Computed values

compound, space group, method, result
AlB2-type NbB2, -, DFT-r2SCAN, unit cell volume 28.03 Å³; number of formula units Z 1; volume per atom 9.345 Å³
chalcopyrite CuAlS2, -, r²SCANh, unit cell volume (Z = 4) 294.1 Å³
Pt5Al2Si, "Pbam, orthorhombic", DFT-PBE, unit cell volume (16 atoms) 237.6 Å³
HfPdSi2, "Pmc21, orthorhombic", PET-OMat-S (machine-learned potential), unit cell volume (Z = 2) 130.6 Å³; volume per atom 16.32 Å³
pyrite-type OsTe2, -, DFT-PBE, unit cell volume 273.7 Å³; number of atoms in the cell 12; volume per atom 22.81 Å³
Bi2WO6, "Aea2, orthorhombic", DFT-HSE06, unit cell volume (36 atoms) 508.7 Å³
MnAs8Te, "Cmc21, orthorhombic", DFT-r2SCAN, unit cell volume (Z = 4) 1022 Å³; volume per atom 25.55 Å³
Mg3CdS4, "P-43m, cubic", DFT-r2SCAN, unit cell volume (8 atoms) 186.6 Å³; volume per atom 23.32 Å³